Simulation summary

We ran B3LYP, of the electrons alone, at long wavelengths on ZnO and found that its refractive index anisotropy (Δn) is 0.011 and its refractive index is 1.957. Experiment gives it a size of the birefringence of 0.016 (zincite, at 589 nm, uniaxial positive) and a refractive index of 2 (zincite).

We ran HSEsol, of the electrons alone, at long wavelengths on ZnAl3As3S [Pmn21] and found that its refractive index anisotropy (Δn) is 0.022 and its refractive index is 2.760.

We ran r2SCANh, of the electrons alone, at long wavelengths on Mg3Sn2O7 [Cmc21] and found that its refractive index anisotropy (Δn) is 0.017 and its refractive index is 1.860.

When orthorhombic Sr2Sb2O7 [Imma] is calculated with r2SCAN, of the electrons alone, at long wavelengths, the refractive index anisotropy (Δn) is 0.015 and the refractive index is 1.922.

We ran HSE06, on the structure from r2SCAN+U, of the electrons alone, at long wavelengths on double perovskite Ba2MnWO6 [Fm-3m] and found that its refractive index anisotropy (Δn) is 0.000 and its refractive index is 2.091.

We ran r2SCAN, of the electrons alone, at long wavelengths on orthorhombic Sr2HfO4 [Pbca] and found that its refractive index anisotropy (Δn) is 0.018 and its refractive index is 1.940.